Simulation summary

| formula | symmetry | functional | remark | result |
|---|---|---|---|---|
| tetragonal Ba$_3$HfNb$_2$O$_9$ | P4/mmm | MACE-MPA-0 (machine-learned potential) | - | unit cell volume 217.8 Å³; number of formula units Z 1 |
| orthorhombic Mg$_5$ZnSe$_6$ | Cmmm | DFT (PBEsol) | - | cell volume (24 atoms) 478.2 Å³ |
| orthorhombic InAl$_2$As$_3$ | Imm2 | r²SCAN+rVV10 | - | unit cell volume (12 atoms) 292.0 Å³ |
| orthorhombic BaY$_2$AgAu$_2$In$_3$ | Amm2 | r2SCAN meta-GGA | - | unit cell volume (Z = 2) 448.4 Å³; volume per atom 24.91 Å³ |
| chalcopyrite cadmium germanium diarsenide | - | PBEsol, at 300 K with vibrations, on the crystal relaxed again in that | - | unit-cell volume 402.2 Å³; number of formula units Z 4 |
| 9R-zinc(II) sulfide | - | TM | doubtful: the cell isn't fully relaxed | cell volume V (hexagonal axes, Z = 9) 348.8 Å³ |
| Zn2TiMoN4 | P63mc | r2SCAN meta-GGA | - | cell volume V 168.6 Å³; number of atoms in the cell 16; volume per atom 10.54 Å³ |
| orthorhombic Mg$_4$SSe$_3$ | Amm2 | DFT (PBEsol) | - | unit cell volume 403.1 Å³; number of atoms in the cell 16 |
| Sr10MnRu4O20 | I4/m | r2SCAN meta-GGA | - | unit-cell volume (70 atoms) 960.4 Å³ |
| monoclinic BeAlSiO$_3$N | Pm | r2SCAN meta-GGA | - | cell volume 139.6 Å³; number of formula units Z 2; volume per atom 9.970 Å³ |
| Cs4KCuO2Se | P4/mmm | SevenNet-l3i5 (machine-learned potential) | - | unit cell volume (9 atoms) 320.3 Å³ |
| hexagonal LaNiAl$_9$ | P6$_3$/mmc | r2SCAN meta-GGA | - | cell volume 387.2 Å³; number of atoms in the cell 22 |
| monoclinic LiCrH$_2$ | C2/m | r2SCAN meta-GGA | - | unit cell volume 137.0 Å³; number of formula units Z 4; volume per atom 8.560 Å³ |
| Ag2Al6As3PTe4 | Fmm2 | PET-OMat-S (machine-learned potential) | - | unit cell volume 1719 Å³; number of formula units Z 4 |
| cubic strontium tin oxide | - | RPBE+D3 | - | unit cell volume 70.33 Å³; number of atoms in the cell 5 |
| 2H-YCuO2 | P63/mmc | r2SCAN meta-GGA | - | unit cell volume (Z = 2) 122.5 Å³ |